Calculated properties

| compound | space group | system | method | remark | result |
|---|---|---|---|---|---|
| SrTeO3·H2O | P2_1/c, No. 14 | - | r2SCAN+rVV10 | - | isochoric specific heat at 298 K 0.466 J/(g K) |
| ZnGeAs2(100)/CdSnP2(100) heterojunction, lattice match 2 | - | - | r2SCAN+rVV10 with dielectric-dependent hybrid r2SCAN band edges | not checked against measurements | valence offset (film less substrate) 0.44 eV; conduction offset (film less substrate) 0.13 eV |
| Sn3Ge11 | R3m, No. 160 | - | r²SCAN | - | energy of formation 0.05 eV/atom |
| Cu3RbS2 | C2/m, No. 12 | holes | HSE06+SOC | - | Seebeck coefficient at 600 K (doping 1e+18 per cm³) 667 μV/K; Seebeck coefficient at 600 K (doping 1e+19 per cm³) 468 μV/K; Seebeck coefficient at 600 K (doping 1e+20 per cm³) 270 μV/K; Seebeck coefficient at 600 K (doping 1e+21 per cm³) 81 μV/K |